Computed values

r2SCAN gives Mg2SiO4 (Cmc21, No. 36) a C_V at 50 K of 5.6 J/(mol K), a C_V at 100 K of 27.3 J/(mol K), a C_V at 200 K of 81.2 J/(mol K), a C_V at 298 K of 116.9 J/(mol K), a C_V at 600 K of 156.1 J/(mol K) and a C_V at 1000 K of 167.3 J/(mol K). Measurements on Mg2SiO4 (forsterite, Pnma) find a heat capacity of 118 J/(mol K) (298 K). r2SCAN predicts that Ba4SrO5 (I4/m, No. 87) has an entropy of lattice vibrations at 50 K of 42 J/(mol K), an entropy of lattice vibrations at 100 K of 125 J/(mol K), an entropy of lattice vibrations at 200 K of 257 J/(mol K), an entropy of lattice vibrations at 298 K of 347 J/(mol K), an entropy of lattice vibrations at 600 K of 515 J/(mol K) and an entropy of lattice vibrations at 1000 K of 641 J/(mol K). PBEsol+DMFT predicts that HfTiCN (R3m, No. 160) (same cell size and shape as VTiCN) has a γ of 2.468 mJ/(mol K²). r2SCAN predicts that Ca3Au4Sn (R-3m, No. 166) has an energy above the ground-state hull of 85 meV atom⁻¹, an atomisation energy per atom of 3.62 eV/atom, a Fermi-level density of states of 0.43 per eV per atom, an unrenormalised electronic heat capacity coefficient of 8.16 mJ/(mol K²), a density of 9.44 g/cm^3 and a DFT+SOC formation energy of -0.715 eV/atom. r2SCAN gives TmPtAs (P63/mmc) (remark: 4f levels left out) an energy above the ground-state hull of 29 meV atom⁻¹, a Fermi-level density of states of 0.20 per eV per atom, an unrenormalised electronic heat capacity coefficient of 1.44 mJ/(mol K²), a density of 12.5 g/cm^3 and a DFT+SOC formation energy of -1.332 eV/atom. r2SCAN predicts that Ba2PdCuP2 (P-6m2, No. 187) has an energy above the ground-state hull of 11 meV atom⁻¹, an atomisation energy per atom of 4.13 eV/atom, a Fermi-level density of states of 0.22 per eV per atom, an unrenormalised electronic heat capacity coefficient of 3.18 mJ/(mol K²) and a density of 5.86 g/cm^3. r2SCAN+U predicts that Ca2VO3 (P-3m1) has an entropy of lattice vibrations at 50 K of 2.4 J/(mol K), an entropy of lattice vibrations at 100 K of 17.4 J/(mol K), an entropy of lattice vibrations at 200 K of 66.0 J/(mol K), an entropy of lattice vibrations at 298 K of 109.8 J/(mol K), an entropy of lattice vibrations at 600 K of 203.4 J/(mol K) and an entropy of lattice vibrations at 1000 K of 277.8 J/(mol K). r2SCAN predicts that Co5Ge3 (C2/c, No. 15) has an energy above the ground-state hull of 77 meV atom⁻¹, an atomisation energy per atom of 4.41 eV/atom, a Fermi-level density of states of 0.36 per eV per atom, an unrenormalised electronic heat capacity coefficient of 6.72 mJ/(mol K²) and a density of 8.76 g/cm^3. r2SCAN predicts that Ca2Pt2Si (Fdd2, No. 43) has an energy above the ground-state hull of 0.0 meV atom⁻¹, an atomisation energy per atom of 5.13 eV/atom, a Fermi-level density of states of 0.35 per eV per atom, an unrenormalised electronic heat capacity coefficient of 4.05 mJ/(mol K²), a density of 7.91 g/cm^3 and a DFT+SOC formation energy of -1.065 eV/atom. r2SCAN gives Zr2FeCo (Fm-3m) an energy above the ground-state hull of 48 meV atom⁻¹, an atomisation energy per atom of 5.38 eV/atom, a Fermi-level density of states of 0.49 per eV per atom, an unrenormalised electronic heat capacity coefficient of 4.56 mJ/(mol K²) and a density of 7.53 g/cm^3. r2SCAN predicts that LaNi2Al9 (P6/mmm, No. 191) has an energy above the ground-state hull of 38 meV atom⁻¹, an atomisation energy per atom of 4.20 eV/atom, a Fermi-level density of states of 0.43 per eV per atom, an unrenormalised electronic heat capacity coefficient of 12.2 mJ/(mol K²) and a density of 4.02 g/cm^3. r2SCAN gives LaRhSiN (P4/nmm, No. 129) an energy above the ground-state hull of 0.0 meV atom⁻¹, an atomisation energy per atom of 6.12 eV/atom, a Fermi-level density of states of 0.33 per eV per atom, an unrenormalised electronic heat capacity coefficient of 3.12 mJ/(mol K²) and a density of 7.17 g/cm^3. PBEsol+DMFT predicts that the (0 0 1) surface of ScTiP (P4/nmm, No. 129) (14.1 Å slab) has a γ of 6.285 mJ/(mol K²). r2SCAN gives 6H-perovskite Ba3MgIr2O9 an entropy of lattice vibrations at 50 K of 32 J/(mol K), an entropy of lattice vibrations at 100 K of 105 J/(mol K), an entropy of lattice vibrations at 200 K of 243 J/(mol K), an entropy of lattice vibrations at 298 K of 356 J/(mol K), an entropy of lattice vibrations at 600 K of 590 J/(mol K) and an entropy of lattice vibrations at 1000 K of 772 J/(mol K). r2SCAN predicts that V2Pd3Au2 (P-1, No. 2) has an atomisation energy per atom of 4.23 eV/atom, a Fermi-level density of states of 0.71 per eV per atom, an unrenormalised electronic heat capacity coefficient of 11.62 mJ/(mol K²), a density of 12.56 g/cm^3 and a DFT+SOC formation energy of -0.167 eV/atom. r2SCAN+rVV10 gives Se (Pbam, No. 55) an energy above the ground-state hull of 158 meV atom⁻¹, an atomisation energy per atom of 2.54 eV/atom, a Fermi-level density of states of 0.45 per eV per atom, an unrenormalised electronic heat capacity coefficient of 1.07 mJ/(mol K²) and a density of 5.25 g/cm^3. Experiment gives Se (P3121) a cohesive energy of 223.4 kJ/mol, or 2.315 eV per atom (enthalpy of atomisation at 298 K). Experiment gives Se (hexagonal chains, P3121) a density of 4.81 g/cm³ (298 K).